DFT results

Nb2VC3 [Immm] | DFT (PBEsol) | unit-cell volume (Z = 2): 123.8 Å³ | volume per atom: 10.32 Å³
L21 Pd2TiSn | optB86b-vdW | unit cell volume: 264.3 Å³ | number of formula units Z: 4 | volume per atom: 16.52 Å³
W2Mo4NbCrC8 [Cm, monoclinic] | MACE-MPA-0 (machine-learned potential) | conventional cell volume (Z = 2): 328.8 Å³
TiInO3 [R3c, rhombohedral] | DFT (PBEsol) | volume of the unit cell (hexagonal axes, 30 atoms): 338.9 Å³
Pb4TeBr6 [Cm, monoclinic] | r2SCAN+rVV10 | unit-cell volume (22 atoms): 685.7 Å³
PbBrI [P3m1, trigonal] | DFT (LDA) | unit cell volume: 107.2 Å³ | number of atoms in the cell: 3
BaCa2P2 [P-3m1, trigonal] | MS-PBEl | conventional cell volume: 158.7 Å³ | number of formula units Z: 1 | volume per atom: 31.74 Å³
Na2Cu17 [P4/nmm, tetragonal] | r2SCAN+rVV10 | unit cell volume: 529.3 Å³ | number of atoms in the cell: 38 | volume per atom: 13.93 Å³
Sc2NiZn [Fm-3m, cubic] | DFT (PBEsol) | cell volume: 265.0 Å³ | number of atoms in the cell: 16 | volume per atom: 16.56 Å³
InGa [Pm-3m] | DFT (PBEsol) | cell volume V: 43.94 Å³ | number of atoms in the cell: 2
Pd3In2Ge [P6/mmm, hexagonal] | DFT (PBEsol) | unit cell volume (6 atoms): 115.3 Å³
Mg2SeS [I-42d] | DFT (r2SCAN) | conventional cell volume (16 atoms): 390.6 Å³ | volume per atom: 24.41 Å³